[r²SCAN+rVV10] 3C-Ag(111)/tetragonal Ta2Se(001): work of interfacial separation = 0.790 J/m2, shortest distance across the interface = 2.87 Å, work function difference (film minus the substrate) = 0.924 eV
[r²SCAN+rVV10] bixbyite-type praseodymium(III) oxide (110)/cubic magnesium germanide (110): work of interfacial separation = 1.41 J/m2, shortest distance across the interface = 1.89 Å, interface dipole = -2.28 eV
[r²SCAN+rVV10] tetragonal InGaP2(112) [zincblende (110)]/orthorhombic indium(I) iodide (111): work of interfacial separation = 0.66 J/m2, shortest distance across the interface = 2.74 Å, interface dipole = 0.29 eV
[r²SCAN+rVV10] Ru(0001) on Nb-ended NbB2(0001) (aluminium diboride structure): work of separation (WoS) = 6.02 J/m2, metal–substrate work of adhesion W_a (not exceeding 2σ_metal) = 6.02 J/m2, contact angle θ = 31 degrees, interfacial separation = 2.24 Å